Simulation summary

MgCu2-type Ni₂Ce; r2SCAN; R(450 nm) 61 %; R(550 nm) 66 %; R(633 nm) 60 %; R(650 nm) 58 %
trigonal InRh₃Hf₂ (P3̄m1); r2SCAN; R(450 nm) 41 %; R(550 nm) 37 %; R(633 nm) 38 %; R(650 nm) 39 %
monoclinic NbTaCa₂N₄ (P2/m); r2SCAN; R(450 nm) 31 %; R(550 nm) 29 %; R(633 nm) 17 %; R(650 nm) 18 %
monoclinic IrMg₂Si₂ (C2/m); r2SCAN; R(450 nm) 46 %; R(550 nm) 46 %; R(633 nm) 46 %; R(650 nm) 47 %
orthorhombic In₅Rh₂Y (Immm); r2SCAN; R(450 nm) 51 %; R(550 nm) 56 %; R(633 nm) 57 %; R(650 nm) 56 %
tetragonal SnCe₂H₂ (I4/mmm); r2SCAN; R(450 nm) 49 %; R(550 nm) 47 %; R(633 nm) 45 %; R(650 nm) 46 %
cubic HfScBa₂Se₆ (Fm3̄m); r2SCAN+rVV10; R(450 nm) 32 %; R(550 nm) 28 %; R(633 nm) 28 %; R(650 nm) 27 %
tetragonal SnY₂LaC (P4/mmm); r2SCAN; R(450 nm) 39 %; R(550 nm) 42 %; R(633 nm) 40 %; R(650 nm) 40 %
tetragonal GaZnMg₂Sr (I4mm); r2SCAN; R(450 nm) 56 %; R(550 nm) 67 %; R(633 nm) 69 %; R(650 nm) 70 %
rhombohedral SnAu₂Ge (R3̄m); r2SCAN; R(450 nm) 83 %; R(550 nm) 80 %; R(633 nm) 80 %; R(650 nm) 80 %
Rh5Ir4Pt (P4/mmm); r2SCAN; R(450 nm) 77 %; R(550 nm) 79 %; R(633 nm) 79 %; R(650 nm) 79 %
orthorhombic GaNi₃Y₄ (Pmm2); r2SCAN; R(450 nm) 54 %; R(550 nm) 56 %; R(633 nm) 58 %; R(650 nm) 58 %